DFT results

SrSnV2O8 (C2/c), substitutional nitrogen on the oxygen site, 8f lattice site located at 0.23, 0.23, 0.21 / r2SCAN with HSE06 band edges (remark: further charges may be stable) / E_ZPL (electron capture, initial charge 0): 2.48 eV / Franck–Condon shift for electron capture at charge 0: 0.95 eV / mean energy of the phonons coupled to electron capture by a center of charge 0: 72 meV / Huang–Rhys factor (lower bound) for electron capture in the 0 charge state: 13.1 / classical electron capture barrier for charge state 0: 0.62 eV / photoluminescence peak energy for radiative recombination of a conduction-band electron with the defect in charge state 0: 1.53 eV
Sr2BiIn3O8 (R3m), at 600 kelvin / r²SCAN / phononic part of the thermal conductivity: 2.3 W m-1 K-1 / isotopically pure lattice thermal conductivity: 2.3 W m-1 K-1 / phonon thermal conductivity for a grain size of 100 nm: 1.8 W m-1 K-1 / phonon thermal diffusivity: 0.93 mm²/s / constant-volume heat capacity: 2.47 MJ/(m³ K) / specific-heat-weighted anharmonic phonon linewidth in percent of frequency: 5.8
SrH4N2 (I41/amd), (001) slab, 13.6 Å thin film / PBEsol / surface energy: 0.4 J/m²
Al2Ge2O7 (C2/c), Mg on Al's site, in the growth that favours it most / r2SCAN with HSE06 band edges / formation energy for E_F in the middle of the band gap: 0.85 eV
BaSrNi2O6 (P-6m2) / r2SCAN+rVV10 / average volume per atom: 12 Å3/atom
WFe6Al5 (Cmmm) / r²SCAN / electric field gradient V_zz at W: -5.68 ×10²¹ V/m² / (V_xx − V_yy)/V_zz at the W site: 0.94
CdZnSn2Sb4 (I-4) / HSE06 / calculated E_gap: 0.4 eV
BiSF (P63/mmc) / r2SCAN shifted to the HSE06 gap with spin–orbit coupling / refractive index extrapolated to infinite wavelength: 3.04 / optical dielectric constant: 9.22 / n(589 nm): 3.93 / long-wavelength refractive-index anisotropy: 0.547 / birefringence Δn at 589 nm: 1.136 / direct optical absorption onset E_onset at 1 μm⁻¹: 1.96 eV
spinel cobalt chromite (Fd-3m) / r²SCAN / E_form: -2.1 eV/atom [measured: formation enthalpy -342.1 kcal/mol, or -2.119 eV/atom (298 K)]
beta-molybdenum monoboride / r²SCAN / crystallographic density D_x: 8.60 g/cm^3 / decomposition energy ΔE_d (compound minus competing phases): 12 meV/atom / cohesive energy: 6.41 eV/atom / N(E_F): 0.43 per eV per atom [measured: density 8.4 g/cm³ (β)]
BaSrAuN (Cmcm) / r2SCAN+rVV10 / rms displacement of Au along the a axis at 298 K: 0.179 Å / r.m.s. amplitude of vibration of gold parallel to the b axis at 298 K: 0.127 Å / u_rms,∥c(Au, 298 K): 0.144 Å / rms displacement of N along the a axis at 298 K: 0.107 Å / r.m.s. amplitude of vibration of nitrogen parallel to the b axis at 298 K: 0.120 Å / u_rms,∥c(N, 298 K): 0.108 Å
V2WO8 (Cm), hydrogen in an interstitial position, at the chemical potential limit most favorable to the defect / r2SCAN with HSE06 band edges (remark: further charges may be stable) / ΔE_f(q = +1) with the Fermi energy at the VBM: -2.26 eV / ΔE_f(q = 0) with the Fermi energy at the VBM: 0.18 eV
Li2PdBr6 (P-31m), neutral lithium-site vacancy, 27-site supercell / r2SCAN+D3(BJ) / avg. 1NN radial relaxation around the defect (+ outward, − inward): -0.005 Å / largest displacement of a host atom: 0.025 Å
Ti2TaC3 (P-3m1) / r²SCAN / shear modulus: 218 GPa / E: 521 GPa
K2TeS2 (Cmc21) / r²SCAN / average volume per atom: 30 Å3/atom
Ba2LaAuO4(O2) (Pc) / r²SCAN / crystallographic density D_x: 7.00 g/cm^3 / decomposition energy ΔE_d (compound minus competing phases): 42 meV/atom / cohesive energy: 5.08 eV/atom
Rh0.375Zr2.625N4 (Pnma), random solid solution / r²SCAN / E_form: -1.5 eV/atom
Y6Ga2S3 (C2/m) / r²SCAN / imaginary part of the dielectric constant due to interband transitions at 0.5 eV: 37 / imaginary part of the dielectric constant due to interband transitions at 0.75 eV: 30 / imaginary part of the dielectric constant due to interband transitions at 1 eV: 22 / imaginary part of the dielectric constant due to interband transitions at 1.25 eV: 17 / imaginary part of the dielectric constant due to interband transitions at 1.5 eV: 16 / imaginary part of the dielectric constant due to interband transitions at 2 eV: 11
KRh2P2 (I4/mmm) / r²SCAN / real dielectric function ε_1(633 nm): 7.7 / imaginary part of the dielectric function at 633 nm: 7.6
Ir5Si3 (Pbam) / r²SCAN / E_form: -0.5 eV/atom
AsSBr (P-1) / vdW-DF3-opt2 / minimum optical phonon frequency ω_min at the Γ point (imaginary modes negative): 59.75 cm-1
CuAg4 (C2/m) / r²SCAN / real dielectric function ε_1(633 nm): -16 / imaginary part of the dielectric function at 633 nm: 2.0
La2NiN3 (Immm) / HSE06 / highest N on-site moment magnitude within atom-centered spheres: 0.50 Bohr magnetons
RbPrTe4 (P4/nbm) / r2SCAN+rVV10 / shear modulus: 17.8 GPa / E: 44.3 GPa / Poisson coefficient: 0.25 / crystallographic density D_x: 5.57 g/cm^3 / modulus of hydrostatic compression: 27.3 GPa / elastic anisotropy index Aᵁ: 1.1